Simulation summary

Re6MnB3 (rhenium manganese boride) in P63mc / PBEsol / theoretical density: 17.52 g/cm³ / total density of states (TDOS) at E_F: 0.59 per eV per atom
intermetallic Au2Ag3In in P-6m2 / r2SCAN / cell length a: 3.012 Å / c: 13.99 Å / theoretical density: 12.57 g/cm³ / mean NN distance: 2.894 Å